Simulation summary

* Al2Ru3Si (space group #65), +3% biaxial strain in the (100) plane: DFT-PBEsol calculated Eg 0.00 eV
* Cu5MoO30Sr10W4 (space group #87): DFT (r2SCAN) valence-band separation Ev1 − Ev2 within the VBM spin channel 0.05 eV
* ZnIn4P4S (space group R3m), electrons: r2SCAN + spin-orbit coupling thermopower S with 1e+18 carriers/cm³ at 900 K -364 uV/K, thermopower S with 1e+19 carriers/cm³ at 900 K -183 uV/K, thermopower S with 1e+20 carriers/cm³ at 900 K -74 uV/K
* AlInNi4Zr2 (space group #164): DFT (r2SCAN) Zr-site Vzz -5.25 ×10²¹ V/m², EFG asymmetry (Zr) 0.00, absolute value of the nuclear quadrupole coupling constant of zirconium 22.4 MHz, position of the highest-frequency peak in the zirconium NQR spectrum 6.71 MHz, In-site Vzz 18.9 ×10²¹ V/m², EFG asymmetry (In) 0.00
* Al3Ta (space group #59): DFT (r2SCAN) L* (CIELAB colour) 79, CIELAB a* 0.00, CIE 1976 b* coordinate -1, C*ab 1
* Ca2Pt4Si3Sb (space group P-4m2): DFT (r2SCAN) B0 127 GPa
* Cu2Ga2YZr (space group #187): DFT (r2SCAN) m(Y) 0.14 Bohr magnetons, m(Zr) 0.16 Bohr magnetons, m(Cu) 0.03 Bohr magnetons
* ZnAlCrO4 (space group Imma): r2SCAN+U elastic constant C44 123 GPa, elastic constant C55 128 GPa, elastic constant C66 66.2 GPa
* Rb4CdV5O15Cl (space group P4): DFT (r2SCAN) elastic constant C16 1.2 GPa
* Ga2Mg3O8Si (space group #212): DFT (r2SCAN) B0 198 GPa
* AgCO2 (space group P21/c): DFT (r2SCAN) mean longitudinal optical phonon energy 27 meV
* Am2F8Fr (space group #12): DFT (r2SCAN) Am 6d orbital occupancy per atom 1.0, EF-referenced center of mass of the occupied Am 6d partial DOS -4.89 eV, Am 5f orbital occupancy per atom 5.8, EF-referenced center of mass of the occupied Am 5f partial DOS -1.21 eV, F 2p orbital occupancy per atom 5.5, EF-referenced center of mass of the occupied F 2p partial DOS -3.96 eV
* HgLiNaSe4Si (space group #82): HISS B0 37 GPa
* BIn3N8Y4 (space group #156): PET-OMAD-S (machine-learned potential) volume 15.7 Å³ per atom
* Ca2Rh2Zn3 (space group C2/m): DFT (r2SCAN) elastic constant C44 48.9 GPa, elastic constant C55 27.0 GPa, elastic constant C66 26.0 GPa, elastic constant C15 0.1 GPa, elastic constant C25 7.7 GPa, elastic constant C35 20.9 GPa
* Y3Au4Ge2Si2 (space group Immm): DFT (r2SCAN) heat of formation -0.75 eV atom⁻¹